With r2SCAN+D3(BJ)-ATM, we obtain for a free-standing 2D crystal of ordered In₀.₅Ga₀.₅S₀.₅Te₀.₅ (bilayer, 180° twist, S on top of Te) an interlayer binding energy of the bilayer of 0.122 J/m².

With LDA, we obtain for a free-standing 2D crystal of Bi₂SeTe₂ (bilayer, 0° twist, Te atop Se) an interlayer binding energy of the bilayer of 0.114 J/m².

Calculations on a free-standing 2D crystal of SnS₂ (bilayer, 0° twist, S atop Sn) with SevenNet-l3i5+D3(BJ) (machine-learned potential) yield an interlayer binding energy of the bilayer of 0.316 J/m².

Calculations on a free-standing 2D crystal of InSe (bilayer, one layer rotated by 180°, Se at the hollow site) with PET-OMat-S+D3(BJ) (machine-learned potential) yield an interlayer binding energy of the bilayer of 0.305 J/m².

Calculations on a free-standing 2D crystal of ordered InSe₀.₅S₀.₅ (bilayer, 180° twist, Se on top of In) with PET-OMAD-S+D3(BJ) (machine-learned potential) yield an interlayer binding energy of the bilayer of 0.460 J/m².

With rev-vdW-DF2, we obtain for a free-standing 2D crystal of PbCl₂ (parallel-stacked bilayer, Cl on top of Cl) an interlayer binding energy of the bilayer of 0.082 J/m².

Calculations on a free-standing 2D crystal of WSe₂ (bilayer, one layer rotated by 180°, Se at the hollow site) with rev-vdW-DF2 (remark: doubtful) yield an interlayer binding energy of the bilayer of 0.319 J/m².

Calculations on a free-standing 2D crystal of ordered In₀.₅Ga₀.₅Te (bilayer, 180° twist, Te on top of In) with SevenNet-l3i5+D3(BJ) (machine-learned potential) yield an interlayer binding energy of the bilayer of 0.266 J/m².

Calculations on a free-standing 2D crystal of PtSe₂ (double layer, interlayer rotation 180°, Se over a subsurface Se site) with LDA yield an interlayer binding energy of the bilayer of 0.268 J/m².

Calculations on a free-standing 2D crystal of MoSTe (bilayer, 0° twist, Te atop Mo) with LDA yield an interlayer binding energy of the bilayer of 0.326 J/m².

Calculations on a sheet of Bi2Te3 (two layers, turned 180°, Te over Te) with SevenNet-l3i5+D3(BJ) (machine-learned potential) yield an interlayer binding energy of the bilayer of 0.216 J/m².

Calculations on a free-standing 2D crystal of ordered GaSe₀.₅S₀.₅ (bilayer, 180° twist, S on top of Ga) with PBEsol+D3 yield an interlayer binding energy of the bilayer of 0.371 J/m².